formula, symmetry, case, method, "r2SCAN E_ads(N₂, molecular) [eV]"
PrPaC₂, R3̄m, (101̄4) surface, DFT (r2SCAN), -0.54